According to DFT-HSE06, CaCr2O4 [Pmma] has a calculated direct band gap of 4.81 eV, a density of 4.25 g/cm3 and an energy above the convex hull of competing phases of 11 meV atom⁻¹. In experiments on CaCr2O4 (phase not stated), the density is 4.8 g/cm³ (pycnometry). According to r2SCAN+rVV10, the Hg(Al) defect (site 6 of 6) in Al6CoCu3 [P3m1] (1 out of 18) has a density of states within about 0.4 eV of the Fermi energy of 0.198 states/eV per atom. According to MACE-MPA-0 (machine-learned potential), BaCdPdSc [R3m] has a compression modulus of 27 GPa. According to r2SCAN+SOC, electrons in La3AuSnS7 [P63] has a Seebeck coefficient at 900 K and a carrier concentration of 1e+18 cm⁻³ of -737 μV K⁻¹, a Seebeck coefficient at 900 K and a carrier concentration of 1e+19 cm⁻³ of -539 μV K⁻¹, a Seebeck coefficient at 900 K and a carrier concentration of 1e+20 cm⁻³ of -340 μV K⁻¹ and a Seebeck coefficient at 900 K and a carrier concentration of 1e+21 cm⁻³ of -143 μV K⁻¹. At the DFT-r2SCAN level, ordered Mg0.875Cd0.0625Zn0.0625O [Pmmm] shows a heat capacity per unit mass at constant volume and 298 K of 0.784 J g⁻¹ K⁻¹. According to DFT-r2SCAN, Ga3BN2As2 [Pm] has a formation energy per atom of -0.30 eV atom⁻¹. According to r2SCAN+rVV10, BiFNiO2 [Imma] has a density of 8.58 g/cm3, an energy above the convex hull of competing phases of 45 meV atom⁻¹ and an atomization energy per atom of 4.46 eV atom⁻¹. At the DFT-r2SCAN level, Co3Cu4Sc2 [Fmmm] shows a minimum Co–Co interatomic distance of 2.33 Å, a minimum Cu–Cu interatomic distance of 2.38 Å and a distance between the nearest scandium and copper atoms of 2.75 Å. According to DFT-PBEsol, Ga2GeNi3 [P-3m1] has a minimum optical phonon frequency ω_min at the Γ point (imaginary modes negative) of 66.05 cm^-1. At the DFT-r2SCAN level, B2Ir5MoSc2 [P4/mbm] shows a plasma energy ħω_p of 4.02 eV, a Fermi-surface rms average of vF of 4.37 ×10⁵ m/s, a ρλ of 13.7 ×10⁻¹⁶ Ω m², a lowest Drude plasma frequency of 2.06 eV, a max. plasma freq. of 6.31 eV and a ρλ along the most favorable axis of 5.64 ×10⁻¹⁶ Ω m². At the DFT-r2SCAN level, RhIr2 [I4/mmm] shows a calculated band gap including spin-orbit coupling of 0.00 eV. At the r2SCAN+U level, FeO5Sr2Y [Cmc2_1] (remark: without LO-TO splitting) shows a highest optical phonon frequency at Γ of 651 cm^-1. At the DFT-r2SCAN level, FePt4 [I4/m] shows a density of states at the Fermi level of 0.99 per eV per atom. According to DFT-r2SCAN, a (310)-oriented surface of CCrFeMn [Pna2_1] has a workfunction of 4.21 eV. According to r2SCAN+rVV10, Ag3Ba2Bi4Mg [P-4m2] has a Ba 5p orbital occupancy per atom of 6.0, a centroid of the occupied Ba 5p PDOS (EF = 0) of -14.36 eV, an Ag 4d orbital occupancy per atom of 9.9, a centroid of the occupied Ag 4d PDOS (EF = 0) of -5.08 eV, a Bi 6s orbital occupancy per atom of 1.9 and a centroid of the occupied Bi 6s PDOS (EF = 0) of -11.19 eV. At the B3PW91 level, AcCs2LaSSe3 [Pm] shows a calculated Eg of 3.55 eV. According to DFT-r2SCAN, GaAlNAs [P3m1] (at 9 GPa) has a density of states within about 0.2 eV of the Fermi energy of 0.106 states/eV per atom, an orientationally averaged unscreened plasma frequency of 2.404 eV, an intraband plasma energy for polarisation parallel to the basal plane of 2.612 eV, an ωp ∥ c of 1.921 eV, a product of resistivity and electron mean free path, averaged over directions of 48.70 10⁻¹⁶ Ω m² and a ρλ figure of merit for basal-plane transport of 39.06 10⁻¹⁶ Ω m². According to DFT-r2SCAN, a (101)-oriented surface of Ni4Pt [I4/m] (top layer Ni, then Ni and Pt) has an E_surf of 2.30 J m-2. According to r2SCAN+SOC, Cu3S3Y [P-31m] has a thermoelectric power of the undoped crystal at 900 K of 128 μV K⁻¹. At the r2SCAN+rVV10 level, the TiN(001)–NbSi2(11−21) interface shows a work of separation W_sep of 1.91 J m-2, a work of adhesion (capped at twice the metal surface energy) of 1.91 J m-2, a contact angle (CA) of 86 ° and an interlayer distance at the interface of 1.98 Å. According to DFT-r2SCAN, Ca2InRu [P3m1] has a density of 4.58 g/cm3, an energy above the convex hull of competing phases of 87 meV atom⁻¹, an atomization energy per atom of 3.48 eV atom⁻¹ and an electronic density of states at the Fermi level N(EF) of 1.02 per eV per atom. According to DFT-r2SCAN, RaCeO3 [Imma] has an avg. Bader charge (Ra) of 1.61 e, an avg. Bader charge (Ce) of 2.31 e and an avg. Bader charge (O) of -1.31 e. At the MACE-MPA-0+D3(BJ) (machine-learned potential) level, ε-indium monoselenide (uniaxial strain ∥ [11-20]: +1.5%) shows a minimum optical phonon frequency ω_min at the Γ point (imaginary modes negative) of 16.50 cm^-1. According to DFT-PBEsol, ordered Sn0.3Ge0.6Si0.1 [R3m] has a density of states within about 0.2 eV of the Fermi energy of 0.063 states/eV per atom.